DFT results

DFT-r2SCAN gives Sr3Au2Ge2 (C2/m) an orbital-resolved DOS at EF for Sr 4d (eV⁻¹ per Sr atom) of 0.38, an orbital-resolved DOS at EF for Au 5d (eV⁻¹ per Au atom) of 0.058, an orbital-resolved DOS at EF for Ge 4s (eV⁻¹ per Ge atom) of 0.019 and an orbital-resolved DOS at EF for Ge 4p (eV⁻¹ per Ge atom) of 0.60.

DFT-r2SCAN predicts that MgRhIn3 (Cmcm) has an electric field gradient Vzz at Mg of -2.00 ×10²¹ V/m², a magnesium electric field gradient (EFG) asymmetry parameter of 0.16, a magnitude of e²qQ/h at the Mg site of 9.65 MHz, a maximum magnesium nuclear quadrupole resonance (NQR) frequency of 2.88 MHz, an electric field gradient Vzz at Rh of -1.51 ×10²¹ V/m² and a rhodium electric field gradient (EFG) asymmetry parameter of 0.66.

MACE-MPA-0+D3(BJ) (machine-learned potential) predicts that pyrite-type GeN2 has an atomic volume of 8.8 A^3/atom.

r2SCAN+rVV10 shifted to the HSE06 gap predicts that Rb2MnSiS4 (Fddd) has a refractive index in the long-wavelength limit of 1.92, a high-frequency dielectric constant of 3.68, a n(589 nm) of 1.97, a static electronic birefringence of 0.110, a birefringence at a wavelength of 589 nm of 0.125 and an Abbe number (νd) of 27.

DFT-r2SCAN gives Ba2Sr3Au2 (C2/m) a formation energy from the elements of -0.49 eV atom⁻¹.

DFT-r2SCAN predicts that NaSr2Y2Os6Si6 (I4/mmm) has an atomic volume of 20.5 A^3/atom.

r2SCAN+rVV10 gives C11H16O5 (P-1) an energy above the convex hull of 198 meV per atom, a cohesive energy of the solid of 4.63 eV atom⁻¹ and a density of 1.47 g cm⁻³.

r2SCAN with spin–orbit coupling predicts that electron transport in TlErSe2 (R-3m) has a thermoelectric power at 900 K and a carrier density of 1e+18 cm⁻³ of -758 μV K⁻¹, a thermoelectric power at 900 K and a carrier density of 1e+19 cm⁻³ of -564 μV K⁻¹, a thermoelectric power at 900 K and a carrier density of 1e+20 cm⁻³ of -368 μV K⁻¹ and a thermoelectric power at 900 K and a carrier density of 1e+21 cm⁻³ of -184 μV K⁻¹.